First-principles data

Compound & Space group & Case & Functional & Result \\
\hline
orthorhombic UAl & Pmma & - & r2SCAN & net spin moment 0.00 μB per atom \\
orthorhombic MgTiPd2 & Cmmm & - & PBEsol & volume 15.5 Å3/atom \\
hexagonal CsSmO2 & P63/mmc & evaluated at temperature T = 600 K & r2SCAN & phonon frequency below which 50% of the heat is carried 69 1/cm; phonon frequency below which 90% of the heat is carried 148 1/cm \\
monoclinic SrNi2(PO4)2·2H2O(001) & C2/m & outermost layer a half-occupied layer of Ni, subsurface OH & r²SCAN+U & depth of empty surface states below the conduction band minimum 0.79 eV; azimuthally averaged tensile surface stress -0.2 N/m \\